{"compound": "Cu3 Na1 S8", "space_group": "No. 148", "method": "r2SCAN", "volume of the unit cell (hexagonal axes, Z = 3) [Å³]": 622.4}
{"compound": "Cu1 Re2 Ti3", "space_group": "No. 123", "method": "r2SCAN", "unit cell volume [Å³]": 89.40, "number of formula units Z": 1, "volume per atom [Å³]": 14.90}
{"compound": "Au2 Ca1 Mo4", "space_group": "No. 65", "method": "r2SCAN", "unit cell volume [Å³]": 2778, "number of atoms in the cell": 154, "volume per atom [Å³]": 18.04}
{"compound": "Cd6 S5 Se1", "space_group": "No. 189", "method": "PBEsol", "unit cell volume [Å³]": 245.2, "number of atoms in the cell": 12}